{"compound": "LiGaSi2O6 clinopyroxene", "space_group": "C2/c, no. 15", "system": "magnesium replacing gallium (MgGa)", "method": "r²SCAN with HSE06 band edges", "remark": "further charges may be stable; The perfect crystal gains by a distortion that a defect or a carrier set off in another calculation, so it is probably unstable at 0 K, and these numbers are for the undistorted form", "zero phonon line (electron capture at charge 0) [eV]": 4.60, "relaxation energy (electron capture at charge 0) [eV]": 1.45, "mean phonon energy (electron capture at charge 0) [meV]": 82, "lower bound on the Huang Rhys factor (electron capture at charge 0)": 17.6, "classical barrier to nonradiative capture (electron capture at charge 0) [eV]": 1.71, "emission peak if radiative (electron capture at charge 0) [eV]": 3.15}
{"compound": "Mg2InGa2", "space_group": "P4/mbm, no. 127", "method": "r2SCAN meta-GGA", "mean Bader charge (Mg) [e]": 1.53, "mean Bader charge (In) [e]": -0.38, "mean Bader charge (Ga) [e]": -1.35}